Simulation summary

At the r2SCAN level, epsilon-Bi2O3 shows a magnetic moment per formula unit of 0.00 μB.
According to r2SCAN, tetragonal titanium antimonide Ti2Sb (I4/mmm) has a total spin moment per formula unit of 0.00 μB.
According to MS-B86bl, EuPd2Si2 (P4/nmm) (remark: another spin order may be lower) has a total spin moment of 6.86 μB/formula unit.
According to r2SCAN+rVV10, CaGa(HPO4)(PO4)·2H2O (P21) has a M_tot of 0.00 μB per formula unit.